DFT results

Q: What does r2SCAN give for Na₃CeEr₂S₆ (C2/m)?
A: The minimum Er–S interatomic distance is 2.73 Å, the minimum Ce–S interatomic distance is 2.84 Å and the minimum Na–S interatomic distance is 2.86 Å.